Within GFN1-xTB (tight binding), AlGaP2 in P3m1 is found to have a unit cell volume (8 atoms) of 175.6 Å³.